Simulation summary

Formula, Symmetry, Method, Result
Cu₄Au₃Al₂, "P-1, No. 2", r2SCAN, unit cell volume 127.1 Å³; number of formula units Z 1; volume per atom 14.12 Å³
Au₂In₆Sn, "P-3m1, No. 164", SevenNet-0 (machine-learned potential), unit cell volume (Z = 1) 244.2 Å³